[GGA-PBEsol] CaMg3Mo4O16 [#5]: volume of the unit cell = 543.7 Å³, number of atoms in the cell = 48
[GGA-PBEsol] PtNi3GeSi3 [#6]: volume of the unit cell (8 atoms) = 103.5 Å³, volume per atom = 12.93 Å³
[r²SCAN] CuPdS2 [C2/m]: volume of the unit cell = 282.1 Å³, number of atoms in the cell = 16, volume per atom = 17.63 Å³
[GGA-PBEsol] Cs2AgBiCl6 [#139]: volume of the unit cell (Z = 2) = 606.7 Å³, volume per atom = 30.34 Å³
[GGA-PBEsol] Co4SiGe3 [#146]: volume of the unit cell (hexagonal axes) = 277.8 Å³, number of formula units Z = 3, volume per atom = 11.58 Å³
[GGA-PBEsol] Li2YScS4 [P2/m]: volume of the unit cell (Z = 1) = 148.0 Å³
[r²SCAN] ScRh2Zn [#123]: volume of the unit cell (Z = 1) = 59.32 Å³
[rev-vdW-DF2] Re4S3Se5 [#156] (remark: doubtful: it relaxed to a cell whose proportions differ from the given one's by over 8%): volume of the unit cell = 225.7 Å³, number of formula units Z = 1, volume per atom = 18.81 Å³
[GGA-PBEsol] Pt2Ni2SiGe3 [Pm]: volume of the unit cell (8 atoms) = 114.8 Å³
[r2SCAN+rVV10] YCu3Ga2 [#194]: volume of the unit cell (12 atoms) = 190.1 Å³
[GGA-PBEsol] ordered AlAs0.5Sb0.5 [#156]: volume of the unit cell (4 atoms) = 104.1 Å³
[r²SCAN] antiferrodistortive SrTiO3: volume of the unit cell = 239.6 Å³, number of atoms in the cell = 20